Calculated properties

Within PBEsol, indium gallium zinc oxide (R3m) (uniaxial strain ε = -3% along [11-20]) is found to have a theoretical energy band gap of 1.11 eV. When unstrained InGaZnO4 (R-3m) is measured, the band gap is 3.5 eV (single crystal). Within r2SCAN, CaCuSi2 (P21/m) is found to have a theoretical energy band gap of 0.00 eV. C4H6N4O (P21/c) was studied in HSE06, where its theoretical energy band gap equals 4.61 eV. Within HSE06, Ba2ScWO6 (C2/m) is found to have a theoretical energy band gap of 1.08 eV. K2Sb4O11 (Pmma) was studied in HSE06, where its theoretical energy band gap equals 3.66 eV. Cu8SnGe (P422) (+1% uniaxial strain along [110]) was studied in HSE06, where its theoretical energy band gap equals 0.00 eV. B2 PdAl (uniaxial strain ε = -0.5% along [111]) was studied in HSE06, where its theoretical energy band gap equals 0.00 eV. Au4Ge (Cmmm) was studied in HSE06, where its theoretical energy band gap equals 0.00 eV. Cs3ScSe3 (P21/c) was studied in HSE06, where its theoretical energy band gap equals 3.22 eV. Within GW (G₀W₀@r2SCAN), Ga4TiO8 (C2/m) is found to have a theoretical energy band gap of 4.83 eV. Within r2SCAN, Sc2GaAs (Cmcm) is found to have a theoretical energy band gap of 0.00 eV. Sc3PTe2 (C2/c) was studied in HSE06, where its theoretical energy band gap equals 0.00 eV. Within r2SCAN, Ba3Ag3Zn (C2/m) is found to have a theoretical energy band gap of 0.00 eV. Within r2SCAN+rVV10, C8H6AgF6N4P (Fdd2) is found to have a theoretical energy band gap of 2.58 eV. CuRhSe4 (C2/m) was studied in r2SCAN, where its theoretical energy band gap equals 0.00 eV. Cs4Au7Sn2 (R-3m) was studied in r2SCAN, where its theoretical energy band gap equals 0.00 eV. Within r2SCAN, CoSb2-type rhodium diphosphide is found to have a theoretical energy band gap of 0.45 eV. Measurements on it find an optical gap of 1.0 eV (powder, 298 K, approximate, diffuse reflectance). Within HSE06, BaGaBi (P3m1) is found to have a theoretical energy band gap of 0.44 eV. Within r2SCAN, Rb2PtF4Cl2 (I4/mmm) is found to have a theoretical energy band gap of 2.25 eV. Within r2SCANh, CuNbO3 (C2/m) is found to have a theoretical energy band gap of 2.00 eV. In the lab, CuNbO3 (C2/m) shows a band gap of 2.0 eV (monoclinic). NiCuTe (F-43m) was studied in MS2, where its theoretical energy band gap equals 0.00 eV. Within evGW@r2SCAN, AgHgBiF6 (P3) is found to have a theoretical energy band gap of 5.39 eV. Ag3Ge5P6 (I-43m) was studied in r2SCAN+rVV10, where its theoretical energy band gap equals 0.65 eV. Measurements on it find a band gap of 0.76 eV (single crystal, p-type). AuAg2Sn4 (C2/m) was studied in WC, where its theoretical energy band gap equals 0.00 eV. Within LDA, Rb2HSeI (P21/m) is found to have a theoretical energy band gap of 2.66 eV. SnAsTe3 (P21/m) was studied in PBEsol, where its theoretical energy band gap equals 0.00 eV. Within HSE06, CuMn3Fe8O16 (R3m) is found to have a theoretical energy band gap of 1.52 eV. Within HSE06, Li3SmTb2Te6 (C2/m) (remark: 4f levels left out) is found to have a theoretical energy band gap of 1.44 eV. RhPt4 (R-3m) was studied in r2SCAN, where its theoretical energy band gap equals 0.00 eV. Within r2SCAN, Ta3PdPt2 (P4/mmm) is found to have a theoretical energy band gap of 0.00 eV. ordered Cd0.2Zn0.8S0.6Te0.4 (R3m) (ε_biax = +1.5% in the (11-20) plane, all other strains zero) was studied in PBEsol, where its theoretical energy band gap equals 0.19 eV. Sc2TiN3 (Cmcm) was studied in r2SCAN+D3(BJ), where its theoretical energy band gap equals 0.00 eV.